| crystal | space group | system | theory | frequency below which heat is carried (50%) [cm-1] | frequency below which heat is carried (90%) [cm-1] |
|---|---|---|---|---|---|
| tetragonal GeNiO4Zn | P4_122 | calculated at 300 K | r²SCAN+U | 67 | 125 |
| Ga2SnTe | I-42d | at 300 K | r²SCAN+rVV10 | 29 | 78 |
| monoclinic AuS | C2/m | calculated at 600 K | r²SCAN+rVV10 | 93 | 137 |
| tetragonal Bi2ClGdO4 | P4/mmm | calculated at 600 K | r²SCAN | 61 | 326 |
| orthorhombic CuKNd2S4 | Cmcm | calculated at 600 K | r²SCAN | 40 | 102 |
| monoclinic As2Pd | C2/c | calculated at 600 K | r²SCAN | 50 | 136 |
| cubic FeSe2 | Pa-3 | calculated at 300 K | r²SCAN | 109 | 205 |
| hexagonal Ba3Fe2O9Pt | P6_3mc | calculated at 300 K | r²SCAN+U | 56 | 180 |
| CuCrZrS4 | Cm | at 300 K | r²SCAN | 37 | 133 |
| trigonal BaIrO6Rh | P312 | calculated at 600 K | r²SCAN | 58 | 258 |
| InGeTe3 | R-3 | at 300 K | r²SCAN+rVV10 | 30 | 57 |
| RbEuO2 | R-3m | at 600 K | r²SCAN | 76 | 156 |